Compound, Space group, System, Method, Result
Li₂TeO₃, C2/c, "two-dimensional (2D) nanosheet, 2 ML", PBE+D3(BJ), cleavage energy 0.4 J/m2
CdCS₃, R-3c, -, PBE0@PBE, computed smallest direct gap 3.034 eV